- tetragonal La2MgSi2 (P4/mbm): r²SCAN energy above hull 0.0 meV/atom, cohesive energy 4.51 eV/atom, states at Fermi level 0.37 per eV per atom, unenhanced Sommerfeld coefficient 4.30 mJ/(mol K²), density 4.66 g/cm³
- CaAu2Al5 (Immm): r²SCAN energy above hull 26 meV/atom, cohesive energy 3.85 eV/atom, states at Fermi level 0.30 per eV per atom, unenhanced Sommerfeld coefficient 5.60 mJ/(mol K²), density 6.27 g/cm³, formation energy with spin-orbit coupling -0.521 eV/atom